DFT results

Calculations on valence-band holes in monoclinic As4 Hf3 Pd4 in Pm, monoclinic with HSE06 with spin–orbit coupling yield a Seebeck coefficient S at T = 600 K and doping concentration 1e+18 cm⁻³ of -7 μV K⁻¹, a Seebeck coefficient S at T = 600 K and doping concentration 1e+19 cm⁻³ of -6 μV K⁻¹, a Seebeck coefficient S at T = 600 K and doping concentration 1e+20 cm⁻³ of 3 μV K⁻¹ and a Seebeck coefficient S at T = 600 K and doping concentration 1e+21 cm⁻³ of 35 μV K⁻¹. Calculations on tetragonal Eu2 I3 Sb1 Sr1 in P4/mmm, tetragonal with r2SCAN+rVV10 yield a μ0M of 0.58 T. Calculations on rhombohedral F6 Mn1 Zn1 in R-3, rhombohedral (calculated at 300 K) with r2SCAN+U yield a 50% thermal conductivity accumulation frequency of 61 1/cm and a 90% thermal conductivity accumulation frequency of 150 1/cm. With r²SCAN, we obtain for orthorhombic Al2 O5 Sr2 in Ima2, orthorhombic a volume per atom of 12.4 Å³ per atom. Calculations on the (10-10) surface of trigonal Al1 Ni4 Zn1 Zr2 in P-3m1, trigonal (3.5-Å-thick slab) with r²SCAN yield a surface energy σ of 2.51 J/m^2. Calculations on SrRhIr in Imma with r²SCAN yield a B0 of 140 GPa. With LDA, we obtain for tetragonal Mn2 Si1 V1 in P4/mmm, tetragonal a net spin moment of 0.12 μ_B/atom. With r²SCAN, we obtain for tetragonal Cu4 P3 Y1 in P4/nmm, tetragonal a bare Drude plasma energy of 3.04 eV, a minimum Drude plasma frequency over polarization directions of 2.67 eV, a lowest bulk plasmon energy of 17.99 eV, a solar absorptance of an opaque sample of 52 %, a fraction of daylight transmitted by a 10-nm-thick film of 22 % and a spectral extent of optical hyperbolicity of 0.00 eV.